DFT results

According to r2SCAN meta-GGA, Ni12Al3Sb in P4/mmm, tetragonal has a C11 of 292 GPa, a C12 of 149 GPa, a C13 of 155 GPa, a C33 of 279 GPa, a C44 of 134 GPa and a C66 of 137 GPa.
At the r2SCAN+rVV10 level, Tl2TiI4Br2 in C2/m, monoclinic shows an effective mass of electrons of 1.60 m0.
According to r2SCAN meta-GGA, VTaS4 in P2/c, monoclinic (remark: doubtful: the cells may be in different spin or electronic states, so their differences needn't come from the stated change) has a DOS within ~0.4 eV of EF of 0.626 states/eV per atom.
At the r2SCAN+rVV10 shifted to the HSE06 gap level, ordered CaTe0.5S0.5 in R-3m, rhombohedral shows a theoretical absorption edge offset above Eg of 0.98 eV, an absorption threshold for vertical transitions at α = 10 μm⁻¹ of 3.50 eV, a direct absorption coefficient at 589 nm of 0.00 per μm and a limiting efficiency of a 0.5-micrometre-thick solar cell based on the direct absorption spectrum of 2.1 %.
According to r2SCAN+rVV10, PtIrTe3 in R-3m, rhombohedral has a modulus of elasticity in shear of 28 GPa and a Young's modulus of elasticity of 74 GPa.
According to HSE06 hybrid DFT, InGaMgO4 in R3m, rhombohedral has a theoretical Eg^dir of 3.880 eV.
At the r2SCAN meta-GGA level, Ho3TaO7 in C2221, orthorhombic shows a ⟨q_Bader⟩(Ho) of 2.22 e, a ⟨q_Bader⟩(Ta) of 3.04 e and a ⟨q_Bader⟩(O) of -1.38 e.
At the HSE06 + spin-orbit coupling level, electrons in Sr2Mg2P3 in C2/m shows a maximum power factor divided by relaxation time at 300 K of 7.1 ×10¹⁰ W/(m K² s), a maximum power factor divided by relaxation time at 600 K of 16 ×10¹⁰ W/(m K² s) and a maximum power factor divided by relaxation time at 900 K of 22 ×10¹⁰ W/(m K² s).
According to r2SCAN+rVV10, La6GeP2Te3 in C2/m, monoclinic has an avg. Bader vol. (La) of 23.7 Å3, an avg. Bader vol. (Ge) of 36.6 Å3, an avg. Bader vol. (P) of 33.9 Å3 and an avg. Bader vol. (Te) of 42.3 Å3.
According to r2SCAN+U, La2NiO4 in Cmce, orthorhombic has a magnitude of CQ(Ni) of 39.8 MHz and a highest NQR transition frequency for Ni of 19.9 MHz.
At the r2SCAN meta-GGA level, YTa2Al4 in I4/mmm, tetragonal shows a bulk modulus B of 129 GPa.
At the rev-vdW-DF2 level, CaZr2O2N2 in Cmc21, orthorhombic shows a net magnetic moment μ of 0.0 Bohr magnetons per atom.
At the r2SCAN meta-GGA level, Ba3Ir2Zn7 in I4/mmm, tetragonal shows a net magnetic moment μ of 0.0 Bohr magnetons per atom.
At the r2SCAN+U level, alpha-nickel pyrophosphate shows a nickel phonon band centre of 212 cm-1, a phosphorus phonon band centre of 648 cm-1 and an oxygen phonon band centre of 536 cm-1.
At the r2SCAN meta-GGA level, ordered Sr0.5Ca0.5Ir in Amm2, orthorhombic shows a density of states at the Fermi energy of 0.44 per eV per atom.
According to r2SCAN meta-GGA, a dilute solid solution of iron in half-Heusler ZrNiBi (remark: it replaces Bi; with a chemical potential of -0.38 eV for the replaced atom) has a solution energy relative to the elemental solute of -1.28 eV.
According to r2SCAN meta-GGA, Fe13Ir3 in P4/mmm, tetragonal has a density of 10.85 g/cm^3, an energy relative to competing phases of -3 meV atom⁻¹, an energy of cohesion of 5.26 eV/atom and a N(EF) of 0.42 per eV per atom.
According to r2SCAN meta-GGA, CoRuP in Pnma has a μ0M of 0.55 T and a P(EF) of -54 %.
According to r2SCAN meta-GGA, Tl2ZnF4 in I4/mmm has a volume of 17 Å^3/atom.
According to HSE06 hybrid DFT, a Pd-on-Al substitution in amorphous Al2O3 (average over sites) (remark: this method failed its lab check; a learned potential made the glass) has a charge-state transition level (−2/−3) referenced to the VBM of 4.53 eV, a charge-state transition level (−2/−3) under the CBM of 0.93 eV, a charge-state transition level (−1/−3) referenced to the VBM of 4.09 eV and a charge-state transition level (−1/−3) under the CBM of 1.37 eV.
According to HSE06 hybrid DFT, RbSrCl3 in R-3, rhombohedral has an enthalpy of formation of -2.4 eV/atom.
According to r2SCAN meta-GGA, Ba2Pt2In in C2/c, monoclinic (remark: metallic, and in good metals electrons carry most of the heat) has a bulk/shear modulus ratio of 2.63, a P-wave velocity VP of 3.05 km/s, a transverse elastic wave velocity vt of 1.53 km/s, a mean acoustic wave velocity of 1.72 km/s, a ΘD of 169 K and an amorphous limit of the lattice thermal conductivity of 0.37 W/(m K).
At the r2SCAN meta-GGA level, TiMo7 in R-3m, rhombohedral shows a Re(ε) at 633 nm of -3.2 and an ε2 at 633 nm of 31.
At the PBEsol, with HSE06's band energies level, orthorhombic dysprosium aluminate shows a hole momentum relaxation time of 10 fs, a hole mobility μh along the most favorable axis, calculated with full matrix elements of 10 cm²/Vs, a magnitude of the thermoelectric power α for hole doping of 10¹⁸ cm⁻³ within that model of 620 uV/K, a valence-band DOS mass m*_DOS based on HSE06 band energies of 3.07 m0, a weighted electron mobility μ(m*_DOS/me)^(3/2) of 33 cm²/Vs and a product of the hole mobility and the 3/2 power of the relative DOS effective mass of 44 cm²/Vs.
According to r2SCAN+rVV10, a (100)-oriented surface of GeSbTe in C2/m, monoclinic has a work function φ of 4.4 eV.
According to r2SCAN meta-GGA, BaAuGa2Ge in P4mm has a Ga 4p orbital occupancy per atom of 2.3, an occupied Ga 4p band centre relative to EF of -3.00 eV, a Ge 4s orbital occupancy per atom of 1.6, an occupied Ge 4s band centre relative to EF of -8.07 eV, a Ge 4p orbital occupancy per atom of 2.9 and an occupied Ge 4p band centre relative to EF of -3.05 eV.
According to r2SCAN meta-GGA, AlTa3N6 in R-3, rhombohedral has a net magnetic moment μ of 0.0 Bohr magnetons per atom.
At the r2SCAN meta-GGA level, BaAuIn2 in Cmcm, orthorhombic shows a reflection dip wavelength λ_dip of 460 nm and a dip reflectance of 53 %.
According to r2SCAN+rVV10, Sn2SiSe4 in P21/m, monoclinic has an enthalpy of formation of -0.4 eV/atom.
At the HSE06+D3 level, C2H8INOGe in P-1, triclinic (4.5 GPa) shows a lattice parameter a of 5.944 angstrom, a lattice parameter b of 5.814 angstrom, a c lattice constant of 8.532 angstrom, a density of 3.132 g/cm^3, an average nearest-neighbor distance of 1.334 angstrom and a mean bond length between the I site and its 2 nearest neighbours of 2.687 angstrom.
At the r2SCAN+rVV10, against HSE06's band edges level, the H interstitial in SbAs3Te6 in P21/m, monoclinic shows an energy separation between the deepest defect level and the nearest band edge of 0.28 eV, a donor ionization energy of 0.38 eV, an acceptor level above the VBM of 0.28 eV and a formation energy of interstitial H⁺ with the Fermi level at the valence band maximum of 1.02 eV.
At the r2SCAN meta-GGA level, LiLaS2 in P21/c, monoclinic (for T = 300 K) shows a heat-carrier mean free path (median) of 24 nm, a median group velocity of heat-carrying phonons of 2.7 km/s and a median relaxation time of heat-carrying phonons of 9.1 ps.